First-principles data

Task: estimate the r²SCAN result for trigonal Cs2TcF6 (P-3m1, No. 164).
Answer: mean Bader basin volume (Cs) 33.2 Å³, mean Bader basin volume (Tc) 10.4 Å³ and mean Bader basin volume (F) 15.4 Å³

Q: What does r2SCAN+rVV10 give for Cs2TcCl2F4 (C2/m)?
A: The mean Bader basin volume (Cs) is 35.2 Å³, the mean Bader basin volume (Tc) is 10.9 Å³, the mean Bader basin volume (Cl) is 28.7 Å³ and the mean Bader basin volume (F) is 15.9 Å³.

Task: estimate the r²SCAN result for tetragonal Zr3Pd2Zn (P4/mmm, No. 123).
Answer: mean Bader basin volume (Zr) 15.4 Å³, mean Bader basin volume (Pd) 22.7 Å³ and mean Bader basin volume (Zn) 19.3 Å³

Task: estimate the r²SCAN result for RbCuHfSe2S (Cmcm).
Answer: mean Bader basin volume (Rb) 26.6 Å³, mean Bader basin volume (Cu) 13.1 Å³, mean Bader basin volume (Hf) 12.9 Å³, mean Bader basin volume (Se) 33.1 Å³ and mean Bader basin volume (S) 25.2 Å³

Q: What does r2SCAN+U give for double perovskite CaFeTi2O6?
A: The mean Bader basin volume (Ca) is 10.8 Å³, the mean Bader basin volume (Fe) is 10.2 Å³, the mean Bader basin volume (Ti) is 6.7 Å³ and the mean Bader basin volume (O) is 12.0 Å³.

Q: What does r²SCAN give for Ti2NiAl3 (P63/mmc)?
A: The mean Bader basin volume (Ti) is 12.5 Å³, the mean Bader basin volume (Ni) is 24.2 Å³ and the mean Bader basin volume (Al) is 13.3 Å³.

Q: What does r2SCAN+rVV10 give for monoclinic BiCu2Te3 (Cc, No. 9)?
A: The mean Bader basin volume (Bi) is 32.0 Å³, the mean Bader basin volume (Cu) is 16.6 Å³ and the mean Bader basin volume (Te) is 36.1 Å³.

Task: estimate the r2SCAN+rVV10 result for Rb2Tl2Te2Se (C2/m).
Answer: mean Bader basin volume (Rb) 30.9 Å³, mean Bader basin volume (Tl) 32.6 Å³, mean Bader basin volume (Te) 51.8 Å³ and mean Bader basin volume (Se) 40.5 Å³